Simulation summary

GFN1-xTB (tight binding) gives Mo1 S5 Zr1 (space group Pm) a cell volume (7 atoms) of 176.3 Å³.